DFT results

Cs2MnZrTa2O6F6 (space group C2/m) / harmonic phonons (r²SCAN+U+rVV10, with PBEsol+U's Born charges) / lowest optical phonon frequency at Γ from r2SCAN+U (negative if imaginary) -55 cm-1 / ω_max(Γ) (r2SCAN+U, no LO-TO splitting) 930 cm-1 / min ωph(q) over cell-doubling q (r2SCAN+U, < 0 if imaginary) -50 cm-1 / largest imaginary phonon frequency (r2SCAN+U, reported as negative, 0 if none) -55 cm-1 / highest r2SCAN+U phonon frequency 933 cm-1